DFT results

HoTiGe (P4/nmm) by r2SCAN meta-GGA => net non-4f magnetic moment 0.49 μB per formula unit, magnetization μ₀M without 4f moments 0.092 T, percentage spin polarisation at E_F without 4f moments -32